DFT results

r2SCAN+U predicts that TiTaO4 (Pc) has a mean spins with what they induce (Ti) of 1 μB.
r2SCAN+U predicts that CaFeF6 (P-1) has a mean spins with what they induce (Fe) of 4 μB.
DFT (r2SCAN) predicts that ZrMnBa₂Se₅ (Cmc2₁, orthorhombic) has a mean spins with what they induce (Mn) of 4.93 μB.
r2SCAN+U predicts that MoInZnF₆ (P312, trigonal) has a mean spins with what they induce (Mo) of 3 μB.